Q: What does GAM give for NiAs-type CuSn (P6_3/mmc, no. 194)?
A: The unit-cell volume (4 atoms) is 81.02 Å³.

Task: estimate the DFT-PBEsol result for InLi (R-3m, no. 166).
Answer: unit-cell volume (hexagonal axes, Z = 3) 124.4 Å³

Q: What does DFT-r2SCAN give for PbCdSSe (P3m1)?
A: The unit-cell volume (4 atoms) is 100.1 Å³ and the volume per atom is 25.02 Å³.

Q: What does DFT-PBEsol give for LiRbSe (P4/nmm, no. 129)?
A: The unit-cell volume (6 atoms) is 155.0 Å³.

Task: estimate the DFT-r2SCAN result for AgPtW2 (Amm2, no. 38).
Answer: unit-cell volume (Z = 4) 252.6 Å³ and volume per atom 15.79 Å³

Q: What does DFT-PBEsol give for NiCuAl (P3m1)?
A: The unit-cell volume is 36.33 Å³ and the number of formula units Z is 1.

Q: What does HISS give for PbSnLa2O2 (P4mm, no. 99)?
A: The unit-cell volume is 142.1 Å³ and the number of atoms in the cell is 6.

Task: estimate the DFT-r2SCAN result for SnRhCoHf (F-43m, no. 216).
Answer: unit-cell volume 259.0 Å³, number of formula units Z 4 and volume per atom 16.19 Å³

Q: What does DFT-PBEsol give for LiSrCuCl3F3 (P1) (remark: not the ground state; doubtful)?
A: The unit-cell volume is 151.8 Å³, the number of atoms in the cell is 9 and the volume per atom is 16.87 Å³.

Q: What does DFT-HSE06 give for InAu3Sb (P-6m2, no. 187)?
A: The unit-cell volume (5 atoms) is 111.5 Å³.

Q: What does PBE0 give for Heusler MnRh2Ge?
A: The unit-cell volume (16 atoms) is 220.3 Å³.

Task: estimate the r2SCAN+rVV10 result for Ca3AlP3 (P-1).
Answer: unit-cell volume 349.6 Å³ and number of atoms in the cell 14

Task: estimate the PET-MAD-S 1.6 (machine-learned potential) result for WSO2 (P4/mmm, no. 123).
Answer: unit-cell volume (4 atoms) 67.62 Å³ and volume per atom 16.90 Å³

Q: What does DFT-PBEsol give for magnesium ditantalate (P4_2/mnm, no. 136)?
A: The unit-cell volume (18 atoms) is 203.7 Å³.

Q: What does DFT-PBEsol give for BiSrLi (Pnma, no. 62)?
A: The unit-cell volume is 336.6 Å³ and the number of formula units Z is 4.

Task: estimate the r2SCAN+rVV10 result for VMoS4F (P1).
Answer: unit-cell volume 1111 Å³, number of atoms in the cell 63 and volume per atom 17.64 Å³